First-principles data

r²SCAN+U predicts that CsFeCl3·2H2O (Pcca) has a slope of Eg versus pressure of -5.4 meV/GPa, a calculated slope of Eg versus the natural logarithm of volume of 0.10 eV, a calculated hydrostatic deformation potential of the lowest direct gap (dE/d ln V) of 0.06 eV, a log-log slope of magnetic moment versus volume of 0.00 and an incompressibility K of 19.1 GPa.

r²SCAN+U predicts that monoclinic MnCrTeO6 (C2/c) has a slope of Eg versus pressure of 32.9 meV/GPa, a calculated slope of Eg versus the natural logarithm of volume of -4.66 eV, a log-log slope of magnetic moment versus volume of 0.28 and an incompressibility K of 142 GPa.

DFT (r2SCAN) predicts that NaScAs2O7 (C2) has a slope of Eg versus pressure of 42.6 meV/GPa, a calculated slope of Eg versus the natural logarithm of volume of -4.25 eV, a calculated hydrostatic deformation potential of the lowest direct gap (dE/d ln V) of -4.53 eV and an incompressibility K of 99.6 GPa.

r²SCAN+rVV10 predicts that CdZn3Se4 (Amm2) has a slope of Eg versus pressure of 49.9 meV/GPa, a calculated slope of Eg versus the natural logarithm of volume of -3.16 eV, a calculated hydrostatic deformation potential of the lowest direct gap (dE/d ln V) of -3.16 eV and an incompressibility K of 63.3 GPa.